Calculations on GeSi9 (Cm, no. 8) with SevenNet-l3i5 (machine-learned potential) yield a unit-cell volume (20 atoms) of 414.6 Å³. Calculations on HoNi2Al5 (Immm) with DFT (r2SCAN) yield a unit cell volume of 256.0 Å³ and a number of atoms in the cell of 16. With DFT (r2SCAN), we obtain for Al2S2Se (Imm2) a conventional cell volume of 228.3 Å³ and a number of atoms in the cell of 10. Calculations on Ga2Al3AsSb4 (Cm) with DFT (PBEsol) yield a volume of the unit cell of 552.5 Å³ and a number of formula units Z of 2. Calculations on Cu5In2 (Cccm) with DFT (r2SCAN) yield a volume of the conventional unit cell of 405.6 Å³ and a number of atoms in the cell of 28. Calculations on Sr2BiSb2 (Immm) with DFT (PBEsol) yield a volume of the conventional unit cell (Z = 2) of 324.1 Å³ and a volume per atom of 32.41 Å³. Calculations on AsSbSeTe2 (Imm2, no. 44) with PET-OMat-S (machine-learned potential) yield a conventional cell volume of 579.6 Å³, a number of formula units Z of 4 and a volume per atom of 28.98 Å³. With PET-OMAD-S (machine-learned potential), we obtain for HfFeSe (F-43m) a unit cell volume (12 atoms) of 190.3 Å³. Calculations on scandium sulfate (Sc2(SO4)3) (R-3c, no. 167) with DFT (r2SCAN) yield a unit-cell volume (hexagonal axes, 102 atoms) of 1515 Å³ and a volume per atom of 14.85 Å³. Calculations on WSe3 (Pm-3m) with hybrid DFT (HSE06) yield a unit cell volume (4 atoms) of 117.0 Å³ and a volume per atom of 29.24 Å³. Calculations on NiTa2O6 (C2/m) with DFT (r2SCAN) yield a volume of the unit cell (18 atoms) of 216.7 Å³. Calculations on ZrCuSiAs-type LaZnAsO (P4/nmm, no. 129) with hybrid DFT (HSE06) yield a unit cell volume (8 atoms) of 153.0 Å³.